Simulation summary

[HSE06] GaCaSiH (P3m1, No. 156): calculated min. direct gap = 1.822 eV
[r2SCAN] Ni4CoLa (P-6m2, No. 187): V/N = 14 Å^3/atom